DFT results

Tl3TaSe4 [I-43m], temperature: 600, doping: 21; DFT-r2SCAN; electron conductivity effective mass at n = 10²¹ cm⁻³ and 600 K 1.36 m0; Fermi surface complexity factor at an electron concentration of 10²¹ cm⁻³ and 600 K 2.3; maximum n-type power factor along the best axis at 600 K (τ = 10 fs) 31.7 μW/(cm K²); conductivity effective mass m*c at 600 K for a hole concentration of 10²¹ cm⁻³ 1.30 m0; hole complexity factor at 600 K and p = 10²¹ cm⁻³ 3.7; maximum p-type power factor along the best axis at 600 K (τ = 10 fs) 51.3 μW/(cm K²)
Hf₂Ni₂S₃Se [P3m1], temperature: 600, doping: 21; DFT-r2SCAN; electron conductivity effective mass at n = 10²¹ cm⁻³ and 600 K 1.30 m0; Fermi surface complexity factor at an electron concentration of 10²¹ cm⁻³ and 600 K 4.7; maximum n-type power factor along the best axis at 600 K (τ = 10 fs) 70.6 μW/(cm K²); conductivity effective mass m*c at 600 K for a hole concentration of 10²¹ cm⁻³ 0.79 m0; hole complexity factor at 600 K and p = 10²¹ cm⁻³ 0.6; maximum p-type power factor along the best axis at 600 K (τ = 10 fs) 14.1 μW/(cm K²)